Within r2SCAN meta-GGA, rhombohedral Mn₆CN (#148) is found to have a Mn 3d PDOS per atom integrated over occupied states of 5.6, a mean energy of the filled manganese 3d states measured from the Fermi level of -3.07 eV, a C 2p PDOS per atom integrated over occupied states of 3.7, a mean energy of the filled carbon 2p states measured from the Fermi level of -4.70 eV, a N 2p PDOS per atom integrated over occupied states of 4.4 and a mean energy of the filled nitrogen 2p states measured from the Fermi level of -6.17 eV.
monoclinic GdPuBr₆ (#5) was studied in r2SCAN+rVV10, where its E_hull equals 40 meV per atom, its atomization energy per atom equals 4.10 eV/atom, its density ρ equals 5.09 g cm⁻³ and its energy of formation including the spin-orbit interaction equals -1.972 eV/atom.
Nb on Zr's site in Hf7ZrO16 (P1) was studied in r2SCAN with HSE06 band edges, where its (0/−1) defect level above the top of the valence band equals 4.19 eV.
the (010) monoclinic Pd(SO₄)₂ surface (#12) (top layer 2 O, then PdS₂O₄, from the bulk band edges) was studied in HSE06 hybrid DFT, where its surface IP equals 9.47 eV.